Calculated properties

Zr6SnN (space group R-3) by r2SCAN -> number of 2p electrons per nitrogen atom in filled states 4.1, occupied N 2p band center relative to the Fermi level -5.10 eV
Sr2Ag3Ga2 (space group Cmcm) by r2SCAN -> strontium 4d density of states at the Fermi energy per eV per strontium atom 0.50, silver 4d density of states at the Fermi energy per eV per silver atom 0.040, gallium 4s density of states at the Fermi energy per eV per gallium atom 0.059, gallium 4p density of states at the Fermi energy per eV per gallium atom 0.46